Simulation summary

triclinic CuCoCl$_{3}$I (space group P1, no. 1) by DFT (PBEsol) (remark: another spin order may be lower) => net moment per formula unit 3.97 μB
triclinic BaCa$_{3}$La$_{2}$Sb$_{2}$O$_{12}$ (space group P1, no. 1) by r2SCANh => total magnetic moment per formula unit 0.00 μB
orthorhombic Cu$_{3}$Se$_{2}$S (space group Cmcm, no. 63) by r2SCAN meta-GGA => net moment m per formula unit 0.00 Bohr magnetons
Mn3Ir (space group Fm-3m) by OFR2 (remark: another spin order may be lower) => magnetic moment per formula unit 12.04 μB